First-principles data

formula & symmetry & functional & result & lab value \\
\hline
Np$_2$Li$_7$N$_6$ & Cmmm & DFT-r2SCAN & density 4.99 g/cm³; energy above competing phases -6 meV/atom; cohesive energy 4.18 eV/atom; states at Fermi level 0.06 per eV per atom & - \\
InSbO$_4$ & I4$_1$md & r2SCAN+rVV10 & density 6.83 g/cm³; energy above competing phases 40 meV/atom; cohesive energy 4.56 eV/atom & InSbO4 (tetragonal, P42/mnm): density = 6.89 g/cm³ (calculated from lattice parameters) \\
Mo$_2$InRbO$_8$ & P$\bar{3}$m1 & DFT-r2SCAN & density 3.83 g/cm³; energy above competing phases 7 meV/atom; cohesive energy 5.23 eV/atom & - \\
β-Li$_3$Sb & - & r2SCAN+rVV10 & density 3.41 g/cm³; energy above competing phases -76 meV/atom; cohesive energy 2.64 eV/atom & density = 3.29 g/cm³ (β) \\
RbOCN & Pnma & DFT-r2SCAN & density 2.32 g/cm³; cohesive energy 5.06 eV/atom & - \\
Ni$_4$TiTe & F$\bar{4}$3m & DFT-r2SCAN & density 8.71 g/cm³; energy above competing phases 295 meV/atom; cohesive energy 4.35 eV/atom; states at Fermi level 0.47 per eV per atom & - \\
ThCl$_2$F$_2$ & P2/c & r2SCAN+rVV10 & density 5.68 g/cm³; energy above competing phases 10 meV/atom; cohesive energy 5.66 eV/atom & - \\
MgPt(CN)2 & R-3m & DFT-r2SCAN & density 6.20 g/cm³; states at Fermi level 0.089 per eV per atom & - \\
Be5Al3B4 & I-42m & DFT-r2SCAN & density 2.43 g/cm³; energy above competing phases 21 meV/atom; cohesive energy 4.60 eV/atom; states at Fermi level 0.12 per eV per atom & - \\
BiRbS$_2$ & R$\bar{3}$m & DFT-r2SCAN & density 5.16 g/cm³; energy above competing phases -59 meV/atom; cohesive energy 3.14 eV/atom & - \\
osarsite (OsAsS) & P2$_1$/c & DFT-PBEsol & density 10.19 g/cm³ & density = 10.07 g/cm³ (arsenopyrite type, 298 K, X-ray density) \\
In$_2$IrTh$_6$ & I4/m & DFT-PBE & density 11.52 g/cm³; energy above competing phases 65 meV/atom; cohesive energy 5.84 eV/atom; states at Fermi level 1.29 per eV per atom & - \\